{"compound": "monoclinic CuCdAlS3", "space_group": "No. 8", "method": "WC", "remark": "doubtful", "hole mass (harmonic mean over directions) [m_e]": 0.994}
{"compound": "Sc2Ti3Ir", "space_group": "R-3m", "method": "PBEsol+DMFT", "largest lasting moment of a d shell in the paramagnet [μB]": 0.360, "largest instantaneous moment of a d shell [μB]": 1.677, "mass enhancement of the quasiparticles": 1.166}
{"compound": "orthorhombic BaTeS3", "space_group": "No. 62", "system": "S_i", "method": "r²SCAN+rVV10 with HSE06 band edges", "remark": "further charges may be stable", "emission width at 300 K (electron capture at charge +2) [eV]": 0.58}
{"compound": "cubic Fr2InCmCl6", "space_group": "No. 225", "system": "compare: mixture", "method": "DFT-PBEsol", "volume in PBEsol [Å³ per atom]": 36.05, "formation energy in PBEsol [eV per atom]": -1.858, "largest moment on an atom in PBEsol [μB]": 6.53}
{"compound": "Hf2Rh5Pt", "space_group": "Pbam", "method": "DFT-r2SCAN", "interband ε2 (3 eV)": 26, "interband ε2 (5 eV)": 11}
{"compound": "ScOCl", "space_group": "Pmmn", "system": "Zr on Sc's site", "method": "r²SCAN+rVV10 with HSE06 band edges", "emission width at 300 K (hole capture at charge 0) [eV]": 0.60}
{"compound": "(110)-oriented L12 YPt3 surface", "space_group": "No. 221", "system": "a half layer of Pt termination above YPt", "method": "DFT-r2SCAN", "work function [eV]": 4.26}
{"compound": "orthorhombic Ag2CdSnTe2Se2", "space_group": "No. 42", "method": "HSE06 + spin-orbit coupling", "undoped conductivity over relaxation time (a, 300 K) [×10¹⁸ per Ω m s]": 0.0015, "undoped conductivity over relaxation time (a, 600 K) [×10¹⁸ per Ω m s]": 0.12, "undoped conductivity over relaxation time (a, 900 K) [×10¹⁸ per Ω m s]": 0.68, "undoped conductivity over relaxation time (b, 300 K) [×10¹⁸ per Ω m s]": 0.00071, "undoped conductivity over relaxation time (b, 600 K) [×10¹⁸ per Ω m s]": 0.063, "undoped conductivity over relaxation time (b, 900 K) [×10¹⁸ per Ω m s]": 0.38}
{"compound": "monoclinic Li2Ni(CO3)2", "space_group": "No. 14", "method": "r²SCAN+U", "site moments (Ni) [μB]": 1.69}
{"compound": "monoclinic C14H16N2NiO6", "space_group": "No. 14", "method": "r²SCAN+rVV10", "hole mass (at 2° from a) [m_e]": 9.4, "hole mass (along b) [m_e]": 16}
{"compound": "InNbTeO5(TeO3)", "space_group": "Pca21", "system": "at 600 K", "method": "DFT-r2SCAN", "median speed (heat carriers along the best direction) [km/s]": 1.7, "median lifetime (heat carriers along the best direction) [ps]": 1.0}
{"compound": "monoclinic C7H4F2O2", "space_group": "No. 14", "method": "r²SCAN+rVV10", "calculated least direct gap [eV]": 3.51}